Computed values

VTiMoS₆ (P3m1) by r2SCAN+D3(BJ) -> unit cell volume (Z = 1) 162.3 Å³, volume per atom 18.03 Å³
Si5Ge3 (P-43m) by PET-MAD-S 1.6 (machine-learned potential) -> unit cell volume (8 atoms) 168.6 Å³
Ge₇Si (P4̄m2) by DFT (PBEsol) -> unit cell volume 179.1 Å³, number of formula units Z 1
Ta6Au5C4 (R-3m) by r2SCAN meta-GGA -> unit cell volume (hexagonal axes) 647.6 Å³, number of atoms in the cell 45
Ag₂S (Cmcm) by PET-MAD-S 1.6 (machine-learned potential) -> unit cell volume 243.7 Å³, number of atoms in the cell 12, volume per atom 20.30 Å³
ThNi₂Zn₉ (I4₁/amd) by r2SCAN meta-GGA -> unit cell volume 707.5 Å³, number of atoms in the cell 48
LaPt₄ (I4/mmm) by LAK -> unit cell volume 203.6 Å³, number of atoms in the cell 10, volume per atom 20.36 Å³
Zr8W (I4/mmm) by DFT (PBEsol) -> unit cell volume 381.3 Å³, number of formula units Z 2
CuScCl4 (I-4) by PBEsol+D3(BJ)-ATM -> unit cell volume (Z = 2) 281.8 Å³
YAuCu₄ (F4̄3m) by MACE-MPA-0 (machine-learned potential) -> unit cell volume 366.1 Å³, number of atoms in the cell 24
Ti₂AlN MAX phase by r2SCAN meta-GGA -> unit cell volume (Z = 2) 104.5 Å³
PbSi₂CGe₂ (Imm2) by DFT (PBEsol) -> unit cell volume (12 atoms) 252.3 Å³
BaSrZr₃O₈ (Cm) by DFT (PBEsol) -> unit cell volume 408.0 Å³, number of formula units Z 2, volume per atom 15.69 Å³
MgCd₂Te₃ (P3̄m1) by DFT (PBEsol) -> unit cell volume (Z = 1) 160.5 Å³
BaCo₂SnN₂ (P1̄) by r2SCAN meta-GGA -> unit cell volume (72 atoms) 1331 Å³
Cd₅S₃Te₂ (R3m) by GAM -> unit cell volume (hexagonal axes) 939.1 Å³, number of atoms in the cell 30